Formula, Space group, Theory, n∞, ε∞, Refractive index at a wavelength of 589 nm, Optical anisotropy Δn in the long-wavelength limit, Birefringence (λ = 589 nm), Constringence
BaGeO2(OH)2, "Cc, monoclinic", r²SCAN shifted to the HSE06 gap, 1.68, 2.83, 1.70, 0.023, 0.024, 56
double perovskite NaCa2IO6, -, r²SCAN shifted to the HSE06 gap, 1.78, 3.16, 1.80, 0.018, 0.018, 49